compound & symmetry & functional & spin-splitting energy ΔE (VB) [meV] & VB spin-splitting coefficient α [eV Å] & magnitude of the conduction-band spin splitting [meV] & conduction band spin splitting parameter αc [eV Å] \\
\hline
trigonal Ca₁₀(AsO₄)₆Se & P3̄, no. 147 & r²SCAN with spin–orbit coupling & 0.00 & 0.00 & 0.00 & 0.00 \\